- tetragonal RuCoPd<sub>2</sub>Si<sub>8</sub> (space group P4mm): GGA-PBEsol unit cell volume 175.5 Å³, number of formula units Z 1
- monoclinic Cs<sub>2</sub>U<sub>3</sub>(HPO<sub>3</sub>)<sub>4</sub>(PO<sub>4</sub>)<sub>2</sub> (space group C2/m): r2SCAN+U unit cell volume (Z = 2) 1103 Å³, volume per atom 15.76 Å³
- BaSrHf₂Pt₄Bi₄ (space group #160): GGA-PBEsol unit cell volume (hexagonal axes) 938.5 Å³, number of formula units Z 3
- orthorhombic Ta<sub>3</sub>C (space group Pmmn): r²SCAN unit cell volume (8 atoms) 120.7 Å³